Simulation summary

NbSi4Ti [C2/m]; HSE06 hybrid DFT; volume of the conventional unit cell (12 atoms) 170.9 Å³
Mo5Nb2W5 [P2/c]; CHGNet 0.3.0 (machine-learned potential); unit cell volume 393.4 Å³; number of atoms in the cell 24
KNaTiF6 [P312]; r2SCAN meta-GGA; unit cell volume (Z = 1) 147.5 Å³; volume per atom 16.39 Å³
C3GeSi4 [Cm]; DFT (PBE); conventional cell volume (Z = 2) 205.4 Å³
AlAs3In3Sb [Pm]; HSE06 hybrid DFT; unit cell volume 228.5 Å³; number of formula units Z 1
O4Zn2Zr [R-3m]; r²SCAN+rVV10; unit cell volume (hexagonal axes, Z = 3) 239.8 Å³
AlB4Nb [Pmmm]; DFT (PBE); unit cell volume (Z = 1) 53.23 Å³; volume per atom 8.871 Å³
AlCo2Mo [Fm-3m]; DFT (PBEsol) (remark: doubtful); unit-cell volume (16 atoms) 196.8 Å³
Ag2BeSe4Ti [I-4]; AM05; cell volume (Z = 2) 363.9 Å³
Sb2Te3 [P-3m1]; SCAN+rVV10; cell volume (Z = 1) 166.5 Å³
TeO3 [P6322]; PET-OMAD-S (machine-learned potential); volume of the conventional unit cell 93.63 Å³; number of formula units Z 2
C4Mo3Ti4Zr [R3m]; PET-MAD-S 1.6 (machine-learned potential); cell volume V (hexagonal axes) 475.1 Å³; number of formula units Z 3
Hg3BeS2Se2 [Cmm2]; r2SCAN meta-GGA; conventional cell volume 388.0 Å³; number of atoms in the cell 16
Sc2Se3 [Fddd]; SG4; conventional cell volume (Z = 16) 1850 Å³
Nb2WS2Se4 [P3m1]; GFN1-xTB (tight binding); volume of the conventional unit cell (9 atoms) 160.2 Å³
BiS2Sc [C2/c]; DFT (PBEsol); unit cell volume (Z = 4) 382.4 Å³
Cs2Zn3N2S [Cm]; r2SCAN meta-GGA; unit-cell volume (Z = 2) 385.9 Å³
AlFe4Si2V [R-3m]; vdW-DF3-opt2; conventional cell volume (hexagonal axes) 259.0 Å³; number of formula units Z 3
tetragonal BiClO; PBE+D3; unit cell volume (6 atoms) 112.1 Å³
CaMgP4Pb2 [Aem2]; MACE-MPA-0 (machine-learned potential); volume of the unit cell (32 atoms) 931.8 Å³
TeS2 [C2]; r2SCAN meta-GGA; conventional cell volume (Z = 2) 176.7 Å³
AuFeIBr3 [P1]; HSE06+D3; unit cell volume (Z = 1) 213.8 Å³; volume per atom 35.64 Å³
As2BaGe2 [P4_2mc]; r2SCAN meta-GGA; cell volume (20 atoms) 538.2 Å³; volume per atom 26.91 Å³
Br4CsInTl2 [P2/m]; PET-MAD-S 1.6 (machine-learned potential); unit cell volume 317.2 Å³; number of formula units Z 1